Task: estimate the PBEsol result for TaCoCuAl (Pmm2).
Answer: volume of the conventional unit cell 53.42 Å³ and number of atoms in the cell 4

Task: estimate the r2SCAN+U result for LiCoGeF8 (P-1).
Answer: conventional cell volume (Z = 1) 130.7 Å³

Task: estimate the r2SCANh result for Mg3ZnO4 (C2/m).
Answer: cell volume V 149.1 Å³, number of formula units Z 2 and volume per atom 9.320 Å³

Q: What does r2SCAN-L give for SrAg2GaGe (I4mm)?
A: The volume of the unit cell is 219.0 Å³ and the number of atoms in the cell is 10.

Q: What does PET-OMat-S (machine-learned potential) give for CoAsS (P2/m)?
A: The volume of the unit cell is 91.15 Å³ and the number of atoms in the cell is 6.

Q: What does r2SCAN give for Mn4Ni3As4 (P-43m)?
A: The unit cell volume (11 atoms) is 168.7 Å³ and the volume per atom is 15.34 Å³.

Q: What does PET-OMAD-S+D3(BJ) (machine-learned potential) give for HfTeSe4 (P2/m)?
A: The cell volume is 143.7 Å³ and the number of atoms in the cell is 6.

Q: What does LDA give for NbOsSb (F-43m)?
A: The unit cell volume is 230.6 Å³ and the number of formula units Z is 4.

Task: estimate the PBE result for RuRhNiAl3 (P4mm).
Answer: unit-cell volume 78.54 Å³ and number of formula units Z 1

Task: estimate the PBEsol result for Sc2Rh4CdAl (P4/mmm).
Answer: unit cell volume (Z = 1) 122.0 Å³ and volume per atom 15.25 Å³

Task: estimate the r2SCAN result for Zr4ZnCdC2 (P-6m2).
Answer: volume of the conventional unit cell 141.9 Å³ and number of atoms in the cell 8

Q: What does LDA give for LiBr (I4/mmm)?
A: The cell volume (8 atoms) is 175.8 Å³.

Q: What does r2SCAN give for LiY2TaO6 (R3)?
A: The cell volume V (hexagonal axes) is 386.7 Å³ and the number of atoms in the cell is 30.

Q: What does r2SCAN give for BaSr2MgSi2O8 (P-3m1)?
A: The unit cell volume (Z = 1) is 183.6 Å³.

Q: What does r2SCAN give for ScAl4N5 (Immm)?
A: The unit cell volume is 178.6 Å³ and the number of formula units Z is 2.

Task: estimate the r2SCAN+D3(BJ) result for In2Ge2O7 (Fd-3m).
Answer: cell volume V 921.1 Å³, number of formula units Z 8 and volume per atom 10.47 Å³

Q: What does r2SCAN give for Hf3Zr2C2N3 (I4mm)?
A: The unit cell volume is 242.9 Å³, the number of formula units Z is 2 and the volume per atom is 12.15 Å³.

Task: estimate the SevenNet-l3i5 (machine-learned potential) result for Ti2Zn2NiCuAl2 (P-4m2).
Answer: conventional cell volume 113.1 Å³, number of atoms in the cell 8 and volume per atom 14.14 Å³

Task: estimate the r2SCAN result for PdF3 (P-31c).
Answer: unit-cell volume (16 atoms) 203.8 Å³ and volume per atom 12.74 Å³

Q: What does PBEsol give for orthorhombic BaSi2?
A: The volume of the unit cell (Z = 8) is 672.5 Å³.

Task: estimate the PBEsol result for Ag4CoAl5 (P4/mmm).
Answer: volume of the unit cell 151.2 Å³ and number of formula units Z 1

Q: What does r2SCAN give for BaGaSnH (P3m1)?
A: The unit cell volume is 97.12 Å³ and the number of atoms in the cell is 4.

Q: What does HISS give for Zr3CuAu2Ga3Sn3 (P-1)?
A: The volume of the conventional unit cell (Z = 1) is 223.9 Å³.

Task: estimate the r2SCAN result for Mg3Zn3S4Te2 (P3m1).
Answer: unit cell volume (Z = 1) 290.6 Å³

Q: What does r2SCAN+rVV10 give for Cs3SbO4 (Pnma)?
A: The unit cell volume is 793.3 Å³ and the number of atoms in the cell is 32.

Task: estimate the PET-OMat-S (machine-learned potential) result for monoclinic Pt3Si.
Answer: volume of the conventional unit cell 242.8 Å³ and number of formula units Z 4

Task: estimate the PET-MAD-S 1.6 (machine-learned potential) result for ZrNbGe2Sb2 (P4mm).
Answer: unit cell volume 121.3 Å³ and number of atoms in the cell 6

Q: What does PET-OMAD-S (machine-learned potential) give for WN (I4/mmm)?
A: The conventional cell volume (8 atoms) is 92.34 Å³.

Task: estimate the HSE06 result for La6SbAs3Se2 (C2).
Answer: unit cell volume 717.5 Å³ and number of atoms in the cell 24

Task: estimate the PBEsol result for KBiNb2O6 (I-42m).
Answer: cell volume V (20 atoms) 255.9 Å³ and volume per atom 12.79 Å³

Q: What does PBEsol give for AgRhPtBi (F-43m)?
A: The unit cell volume is 278.2 Å³ and the number of atoms in the cell is 16.

Q: What does PBEsol give for Co6Ga4SnGe3 (C2) (remark: doubtful: it relaxed to a cell whose proportions differ from the given one's by over 8%)?
A: The cell volume V is 372.0 Å³ and the number of formula units Z is 2.